Calculations on rhombohedral SrMg<sub>2</sub>Zn<sub>2</sub>In<sub>2</sub> [R-3m] with r2SCAN meta-GGA yield a mean interband ε2 from 800 to 2500 nm of 22.